DFT results

[DFT-r2SCAN] tetragonal NdFe₂Si₂ (I4/mmm): Curie point with 4f moments omitted = 857 K, mean-field ordering temperature excluding 4f moments = 1430 K, θCW without 4f moments = 1430 K, total magnon bandwidth W_mag = 644 meV